Computed values

With PET-OMAD-S (machine-learned potential), we obtain for RbO3I (No. 160) an isotropic shear modulus μ (Hill approximation) of 17.87 GPa, an isotropic Young's modulus in the Voigt–Reuss–Hill (VRH) scheme of 43.20 GPa, a C11 of 54.76 GPa, a C12 of 14.27 GPa, a C13 of 11.28 GPa and a C33 of 41.74 GPa.
With r2SCAN, we obtain for Pt2CuAg (No. 123) an average volume per atom of 15.0 Å^3/atom.
With r2SCAN, we obtain for B2 caesium iodide a calculated energy gap of 4.49 eV. As measured, it has a band gap of 6.4 eV (B2 (CsCl type), at zero pressure).
Calculations on CsCaPd2H4 (No. 123) with r2SCAN yield an E_f of -0.46 eV/atom.